First-principles data

crystal & symmetry & functional & density [g/cm³] & energy above competing phases [meV/atom] & cohesive energy [eV/atom] \\
\hline
Ag3In(PO4)2 & C2/m, no. 12 & r2SCAN+rVV10 & 6.02 & 3 & 4.71 \\